Computed values

formula, space group, system, method, result
Ti3Fe2Be, "P4/mmm, tetragonal", Mössbauer signal from 57Fe nuclei, r²SCAN, isomer shift against α-iron (Fe) -0.32 mm/s; quadrupole splitting (Fe) -0.04 mm/s; field gradient Vzz (Fe) -0.26 ×10²¹ V/m²; field gradient's asymmetry (Fe) 0.00
Li4FeNbPo2O12, "P1, triclinic", Mössbauer signal from 57Fe nuclei, r²SCAN, isomer shift against α-iron (Fe) 0.38 mm/s; quadrupole splitting (Fe) 0.40 mm/s; field gradient Vzz (Fe) 2.36 ×10²¹ V/m²; field gradient's asymmetry (Fe) 0.38; spin moment in atomic sphere (Fe) 3.65 μB
HfFeIrAl, F-43m, 57Fe Mössbauer spectrum, r²SCAN, isomer shift against α-iron (Fe) 0.34 mm/s; quadrupole splitting (Fe) 0.00 mm/s